Calculated properties

Crystal; Space group; System; Theory; Remark; Result; experiment
ordered Hg₀.₅Cd₀.₅Te; I4̄2d, #122; temp. 300 K; r2SCAN+rVV10; -; "frequency at which the normalised accumulated lattice thermal conductivity reaches 50% 17 1/cm; frequency at which the normalised accumulated lattice thermal conductivity reaches 90% 76 1/cm"; -
Ti₆WGa₅; C2/m, #12; -; r2SCAN; -; "occupation n_3d per Ti atom 2.9; titanium 3d band centre (filled states only, Fermi level at zero) -1.62 eV; occupation n_5d per W atom 5.1; tungsten 5d band centre (filled states only, Fermi level at zero) -1.99 eV; occupation n_4s per Ga atom 1.1; gallium 4s band centre (filled states only, Fermi level at zero) -7.01 eV"; -
SrAl₄; I4/mmm, #139; -; LDA; -; average volume per atom 21 Å3/atom; -
TiPd4Zn2Sn; P4/mmm; -; r2SCAN; -; "occupation n_5s per Sn atom 1.4; tin 5s band centre (filled states only, Fermi level at zero) -8.47 eV; occupation n_5p per Sn atom 3.1; tin 5p band centre (filled states only, Fermi level at zero) -4.12 eV"; -
Ca₅MnO₆; C2/m, #12; -; r2SCAN+U; -; "d_NN(Mn–O) 2.31 Å; d_NN(Ca–O) 2.35 Å"; -
ordered Rb₀.₅Li₀.₅NpS₂; Cmcm, #63; -; r2SCAN shifted to the HSE06 gap; -; "calculated absorption onset relative to the band gap 0.09 eV; direct-transition absorption onset at α = 10 × 10⁴ cm⁻¹ 2.21 eV; 589 nm absorption coefficient due to k-conserving transitions 6.2 per μm; ideal solar cell efficiency η (thickness L = 0.5 μm, direct absorption) 29.4 %"; -
AlB₂ (aluminum diboride); P6/mmm, #191; +1% strain along the [0001] axis, no transverse cell relaxation; MACE-MPA-0 (machine-learned potential); -; min. optical phonon freq. at Γ (imag. as negative) 241.5 1/cm; -
Ba₅In; P4/mmm, #123; biaxial ε_∥ = -2.4%, (100) plane; MACE-MPA-0 (machine-learned potential); -; average volume per atom 53 Å3/atom; -
chalcopyrite zinc germanium arsenide; -; Zn-on-Ge antisite (Zn_Ge), under the most favorable growth conditions for the defect; r2SCAN with HSE06 band edges; further charges may be stable; "formation energy (charge 0, Fermi level at VBM) 0.93 eV; formation energy (charge -1, Fermi level at VBM) 1.00 eV; formation energy (charge -2, Fermi level at VBM) 1.30 eV"; -
C₁₆Co₂F₂₄Se₈; P1̄, #2; -; HSE06; -; maximum local spin moment 1.391 μ_B; -
IrSbTe4; Pc; -; r2SCAN+rVV10; -; ΔH_f -0.1 eV/atom; -
HfBr4; P2/c; -; r2SCAN+rVV10; -; "E_hull 0.0 meV per atom; atomization energy per atom 4.09 eV/atom; mass per unit volume 5.21 g cm⁻³; energy of formation including the spin-orbit interaction -1.566 eV/atom"; "HfBr4 (Pa-3): cohesive energy = 3.92 eV per atom (heats of formation); HfBr4 (cubic, Pa-3): density = 4.9 g/cm³ (298 K), formation enthalpy = -766.1 kJ/mol (298 K)"
TaRu₃Ga₂; P4/mmm, #123; -; r2SCAN; -; min. optical phonon freq. at Γ (imag. as negative) 84.78 1/cm; -
TmFe₂Si₂; I4/mmm, #139; -; r2SCAN; doubtful; average volume per atom 15 Å3/atom; -
HfTiCN; R3m, #160; -; r2SCAN; -; "L* value 56; colour parameter a* 6; b* value -10; CIELAB chroma C* 12"; -
Mo4S6TeSe; Pm; -; PET-MAD-S 1.6 (machine-learned potential); doubtful: it includes the strain energy of another functional's geometry; ΔH_f -0.9 eV/atom; -